Computed values

formula	symmetry	case	method	remark	result
V₃Mo₃Pd₂	R32	-	r²SCAN	-	lowest zone-center optical phonon frequency (negative if imaginary) 102.8 cm⁻¹
trihafnium tetranitride	C2/m	interstitial Hf (Hfᵢ)	HSE	further charges may be stable	(0/+1) level relative to the valence band maximum 1.89 eV; (0/+1) level's depth below the conduction band minimum 0.00 eV
Rh(111) on PbF2(111) (fluorite structure)	-	-	r2SCAN+rVV10 with HSE06 band edges	-	ΦBn 2.70 eV
SrMgIn	C2/m	-	r²SCAN	-	worst-axis ρ0λ 34.0 ×10⁻¹⁶ Ω m²
Ho₂CuB₄O₁₀	P2₁/c	-	r2SCAN shifted to the HSE06 gap	-	long-wavelength limit of the optical refractive index n∞ 1.80; ε_inf 3.23; real refractive index (589 nm) 1.82; birefringence Δn at long wavelengths 0.053; birefringence Δn at 589 nm 0.059; Abbe number 61
BeCd₃Te₃S	R3m	-	HSE	-	calculated electronic band gap 1.83 eV
PZT 75/25	I4mm	-	r2SCAN (on a learned potential's structures, which DFT didn't relax again where its forces were small, with any size correction from that potential's own relaxations)	here with no correction for the supercell's size	migration energy Em of Cu_i along the easiest route 1.321 eV
alpha-Al2O3	R-3c	C on O's site next to Si on Al's site	HSE	some electrons of Si_Al(-3) may be the host's own	pairing energy (Fermi energy at the conduction band edge, positive if bound) 0.47 eV